| Compound | Symmetry | Theory | Result |
|---|---|---|---|
| tetragonal Mn-Nb-Fe compound Mn3NbFe2 | P4/mmm, No. 123 | DFT (PBEsol) | unit cell volume (Z = 1) 71.18 Å³; volume per atom 11.86 Å³ |
| HfZrCo2As2 | P-4m2 | PET-OMat-S (machine-learned potential) | volume of the unit cell 98.59 Å³; number of formula units Z 1 |
| tetragonal GaAl2PAs2 | I-4m2, No. 119 | GFN1-xTB (tight binding) | volume of the unit cell (Z = 2) 266.2 Å³ |
| tetragonal Y-Sc-Hf compound YScHf | I4mm, No. 107 | DFT (PBEsol) | unit cell volume 149.1 Å³; number of atoms in the cell 6 |
| tetragonal Ca-Ag-Ga compound Ca4Ag4Ga | I4/mmm, No. 139 | DFT (PBEsol) | conventional cell volume 456.8 Å³; number of atoms in the cell 18 |
| cubic Lu-In compound LuIn3 | Pm-3m, No. 221 | r2SCAN+D3(BJ) | unit-cell volume (Z = 1) 93.40 Å³; volume per atom 23.35 Å³ |
| tetragonal Fe-Pt-Co compound Fe3PtCo2 | P4/mmm, No. 123 | LAK | volume of the unit cell 77.53 Å³; number of atoms in the cell 6 |
| BaAl2HfO6 | I-42m | r2SCAN meta-GGA | conventional cell volume 213.5 Å³; number of atoms in the cell 20 |